First-principles data

With GGA-PBE, we obtain for monoclinic Ta2Ni5 in C2/m a net moment of 0.00 μB/formula unit. Calculations on monoclinic CsCaTiCl6 in C2 with r²SCAN+U+rVV10 yield a net moment of 1.00 μB/formula unit.